Formula; Space group; Method; Effective hole mass parallel to b [m_e]; mh* along a [m_e]
Ca5SiO4(PO4)2; P2_12_12_1, #19; DFT-r2SCAN; 25; 31